Computed values

According to DFT-PBE, zinc-blende HgS has a net spin moment of 0.00 μB/atom. According to HSEsol, Cd2SiTe4 (I-42m) has a net spin moment of 0.00 μB/atom. At the DFT-r2SCAN level, KGeO(PO4) (Pna2_1) shows a net spin moment of 0.00 μB/atom. At the r2SCAN+rVV10 level, Ge2TeBr2 (R-3m) shows a net spin moment of 0.00 μB/atom.